Simulation summary

rev-vdW-DF2 run on Nb3TeI6Br [P3m1] finished: IP of the freestanding monolayer = 5.21 eV, net sheet magnetisation of a free-standing layer = 0 μB per nm², calculated ΔE (lowest direct gap − fundamental gap, free-standing 1L) = 0.02 eV, calculated band gap shift of the free-standing single layer relative to the bulk = 0.18 eV